Calculated properties

At the r2SCAN level, Au2 La2 Sn1 (space group P4/mbm) shows a reflectance at a wavelength of 450 nm of 49 %, a reflectance at a wavelength of 550 nm of 55 %, a reflectance at a wavelength of 633 nm of 60 % and a reflectance at a wavelength of 650 nm of 61 %.